rev-vdW-DF2 gives hexagonal WSbCl in P-6m2 a cell volume (6 atoms) of 125.5 Å³.
r²SCAN gives Tb5Ni2Sb in I4/mcm a unit cell volume of 777.9 Å³ and a number of atoms in the cell of 32.
r²SCAN predicts that cubic beryllium diboride (BeB2) in F-43m has a cell volume V of 79.92 Å³ and a number of atoms in the cell of 12.
PET-OMAD-S (machine-learned potential) predicts that triclinic GaB4AsP3Sb in P1 has a cell volume V (Z = 1) of 144.9 Å³ and a volume per atom of 14.49 Å³.
PBEsol predicts that Ti5WCu4 in P4/mmm has a unit cell volume (Z = 1) of 144.1 Å³.
PET-OMat-S+D3(BJ) (machine-learned potential) predicts that orthorhombic germyl chloride (GeH3Cl) in Cmc21 has a volume of the unit cell (Z = 4) of 316.0 Å³.
HSE06 gives cubic GdFe2 in F-43m (remark: doubtful) a volume of the unit cell of 424.7 Å³ and a number of formula units Z of 8.
SevenNet-0 (machine-learned potential) predicts that cubic Rb2AgNiF6 in Fm-3m has a cell volume (Z = 4) of 626.0 Å³ and a volume per atom of 15.65 Å³.